formula; space group; system; functional; theoretical bandgap [eV]
La4Pd3O8; I4/mmm; (001)-plane biaxial strain: +1.6%; r2SCAN; 0.00
Rb2Sc2Bi2Te; I4/mmm; cell parameters taken from Rb2Sc2Bi2Se; PBEsol; 0.00